Simulation summary

At the r²SCAN level, Zr3Ti2Al4 [C2/m] shows a Weiss constant θ of -47 K.
According to r2SCAN+rVV10, Rb2GdYS4 [P-3m1] has a Weiss constant θ of -11 K.
According to r2SCAN+rVV10, C18H28MnN6O2S2 [P-1] has a Weiss constant θ of -1.3 K.
According to r2SCAN+U, F8 Li2 Ni3 [C2/m, no. 12] has a Weiss constant θ of 14 K.
At the r2SCAN+U+rVV10 level, Br3 Mo1 S1 [C2/c, no. 15] shows a Weiss constant θ of -955 K.
At the r2SCAN+U level, Cr1 F6 K1 Zn1 [P-31c, no. 163] shows a Weiss constant θ of -0.67 K.
At the r2SCAN+U level, Ce1 Cr1 O6 Pb2 [P21/c, no. 14] shows a Weiss constant θ of 7.0 K.
At the r²SCAN level, Bi1 Co1 Sc1 [F-43m, no. 216] shows a Weiss constant θ of -28 K.
At the r2SCAN+U+rVV10 level, Cl6 Fe1 Tl4 [Cc, no. 9] shows a Weiss constant θ of -2.6 K.
At the r2SCAN+U level, Ca1 Mn3 O6 [P21/c, no. 14] shows a Weiss constant θ of -82 K.
At the r2SCAN+U level, Fr1 Mn4 O8 [C2/m, no. 12] shows a Weiss constant θ of 24 K.
At the r2SCAN+U level, Ba1 C4 Co3 O12 [R3, no. 146] (remark: Some of its fitted couplings may be false, so none of these values can be relied on) shows a Weiss constant θ of -6.8 K.
According to r2SCAN+U, Co2(AsO4)(OH) [Pnnm] has a Weiss constant θ of -44 K.
At the r2SCAN+U level, strontium hexahydroxocuprate(II) [P21/c, no. 14] shows a Weiss constant θ of -0.69 K.
According to r²SCAN, La2 Mo1 O5 [P4/m, no. 83] has a Weiss constant θ of -464 K.
According to r2SCAN+U+rVV10, Cs3K3MnBr8 [R-3m] has a Weiss constant θ of -0.44 K.
At the r2SCAN+U level, Co1 Mo2 O10 Sb2 [C2/c, no. 15] shows a Weiss constant θ of 0.85 K.